C1 Cs1 F1 O3 Sr1 [P$\bar{6}$m2] | PBEsol | volume of the conventional unit cell: 120.7 Å³ | number of formula units Z: 1 | volume per atom: 17.24 Å³